We ran r²SCAN on Cu3As [Pmmn] and found that its small-sphere absorption in water over the 400–700 nm range is 13 μm²/μm³ and its small-sphere absorption in water over the 700–1350 nm range is 3.7 μm²/μm³.
When Mg12RuIn6 [R-3] is calculated with r²SCAN, the small-sphere absorption in water over the 400–700 nm range is 9.4 μm²/μm³ and the small-sphere absorption in water over the 700–1350 nm range is 2.6 μm²/μm³.
We ran r2SCAN+rVV10 on BiSn4Te5 [I4/m] and found that its small-sphere absorption in water over the 400–700 nm range is 8.8 μm²/μm³ and its small-sphere absorption in water over the 700–1350 nm range is 2.2 μm²/μm³.
When YNiGa [P-62m] is calculated with r²SCAN, the small-sphere absorption in water over the 400–700 nm range is 15 μm²/μm³ and the small-sphere absorption in water over the 700–1350 nm range is 6.7 μm²/μm³.
When SrAu5In [I-4m2] is calculated with r²SCAN, the small-sphere absorption in water over the 400–700 nm range is 23 μm²/μm³ and the small-sphere absorption in water over the 700–1350 nm range is 4.3 μm²/μm³.
When La2Pt4ZnSi3 [P-4m2] is calculated with r²SCAN, the small-sphere absorption in water over the 400–700 nm range is 21 μm²/μm³ and the small-sphere absorption in water over the 700–1350 nm range is 7.1 μm²/μm³.
We ran r²SCAN on YPd2In2 [P21/m] and found that its small-sphere absorption in water over the 400–700 nm range is 17 μm²/μm³ and its small-sphere absorption in water over the 700–1350 nm range is 5.5 μm²/μm³.
We ran r²SCAN on Nb2RhPt [I4/mmm] and found that its small-sphere absorption in water over the 400–700 nm range is 11 μm²/μm³ and its small-sphere absorption in water over the 700–1350 nm range is 4.6 μm²/μm³.
We ran r²SCAN on Sc3MoB7 [Cmcm] and found that its small-sphere absorption in water over the 400–700 nm range is 13 μm²/μm³ and its small-sphere absorption in water over the 700–1350 nm range is 5.9 μm²/μm³.
When Ti3Cr8Al [R3m] is calculated with r²SCAN, the small-sphere absorption in water over the 400–700 nm range is 9.9 μm²/μm³ and the small-sphere absorption in water over the 700–1350 nm range is 2.8 μm²/μm³.
We ran r²SCAN on Zr8ZnC4 [I4/m] and found that its small-sphere absorption in water over the 400–700 nm range is 16 μm²/μm³ and its small-sphere absorption in water over the 700–1350 nm range is 7.0 μm²/μm³.
When V4InC2S [P-6m2] is calculated with r²SCAN, the small-sphere absorption in water over the 400–700 nm range is 14 μm²/μm³ and the small-sphere absorption in water over the 700–1350 nm range is 5.6 μm²/μm³.